First-principles data

crystal & space group & functional & result \\
\hline
ReMoO6 & P6/mmm & DFT-PBEsol & unit cell volume 354.6 Å³; number of formula units Z 3; volume per atom 14.78 Å³ \\
hcp Sc & P63/mmc & DFT-PBEsol & unit cell volume (2 atoms) 47.29 Å³ \\
Ca2LaNbO6 & C2/m & DFT-PBEsol & unit cell volume 281.0 Å³; number of atoms in the cell 20 \\
NaAcPb2Se4 & I-4m2 & SevenNet-l3i5 (machine-learned potential) & unit cell volume (Z = 2) 481.9 Å³; volume per atom 30.12 Å³ \\